DFT results

Mo3Rh (Pm-3n) by MACE-MPA-0 (machine-learned potential) -> volume of the conventional unit cell 123.1 Å³, number of formula units Z 2